Formula	Symmetry	Case	Functional	Remark	Highest Γ-point phonon frequency [cm^-1]
Ag$_{2}$GeTeS$_{2}$	Imm2, #44	-	r2SCAN+rVV10	without LO-TO splitting	399
titanium tantalum gallium carbide (TiTaGaC)	P$\bar{3}$m1, #164	ε$_{biax}$ = +3% in the (0001) plane, all other strains zero	DFT-PBEsol	without LO-TO splitting	658
Nb4W2CoNi	R-3m	-	MACE-MPA-0 (machine-learned potential)	without LO-TO splitting	195
gold indium antimonide (Au$_{3}$InSb$_{2}$)	I4/mmm, #139	strained +3.6% in shear between [100] and [001]	DFT-PBEsol	without LO-TO splitting	145
titanium silicide (Ti$_{2}$Si)	P$\bar{6}$2m, #189	-	DFT-r2SCAN	without LO-TO splitting	468
Rb$_{2}$PdOSe	Imm2, #44	strained +3.6% in shear between [010] and [001]	DFT-PBEsol	without LO-TO splitting	415
lanthanum copper sulfide (LaCu$_{3}$S$_{3}$)	R$\bar{3}$, #148	-	DFT-r2SCAN	without LO-TO splitting	318
yttrium gallium scandium nitride (YGa$_{4}$ScN$_{6}$)	P3m1, #156	-	DFT-r2SCAN	without LO-TO splitting	748
Ta2NbNi	P4/mmm	-	DFT-r2SCAN	without LO-TO splitting	234
SrRuOsO6	P312	-	DFT-r2SCAN	without LO-TO splitting	655
Ta-Nb-Mo compound TaNbMo$_{3}$	I4mm, #107	-	SevenNet-0 (machine-learned potential)	without LO-TO splitting	186
Cd$_{2}$SnSiP$_{4}$	I$\bar{4}$, #82	-	PET-OMat-S (machine-learned potential)	without LO-TO splitting	438